EAM (force field) predicts that Ag3Cu5 in P2/m (+3% biaxial strain in the (001) plane, other dimensions held) has an energy difference ΔE with respect to the unstrained lattice of 17.74 meV atom⁻¹ and an average in-plane stress (tensile positive) of 6.330 GPa. r2SCAN+rVV10 predicts that MnNBr in #59 has a volume of 16.6 Å³/atom.